{"formula": "NbIr", "sg": "P2/m", "xc": "LDA", "unit cell volume (Z = 3) [Å³]": 92.22}
{"formula": "cubic gallium(II) sulfide", "sg": "Fm-3m", "xc": "optB88-vdW", "conventional cell volume [Å³]": 149.1, "number of formula units Z": 4}
{"formula": "TaNb3AsP3", "sg": "Cm", "xc": "PET-OMat-S (machine-learned potential)", "unit cell volume (16 atoms) [Å³]": 264.5, "volume per atom [Å³]": 16.53}
{"formula": "orthorhombic AgBi2SbS5", "sg": "Cmc2_1", "xc": "r2SCAN+rVV10", "volume of the conventional unit cell [Å³]": 880.6, "number of formula units Z": 4}
{"formula": "tetragonal ordered Cd2Se0.5S0.5Po", "sg": "I-4", "xc": "HISS+SOC", "volume of the unit cell (16 atoms) [Å³]": 510.7}
{"formula": "monoclinic KCu2Mg2V3O12", "sg": "C2/c", "xc": "r2SCAN+U", "conventional cell volume (Z = 4) [Å³]": 982.4, "volume per atom [Å³]": 12.28}
{"formula": "tetragonal cadmium scandium sulfide (CdSc2S4)", "sg": "P-42m", "xc": "HSE03", "conventional cell volume [Å³]": 187.5, "number of formula units Z": 1}
{"formula": "tetragonal silver thallium gallium selenide (Ag3TlGa2Se6)", "sg": "I-4", "xc": "HSEsol", "cell volume [Å³]": 1221, "number of formula units Z": 4}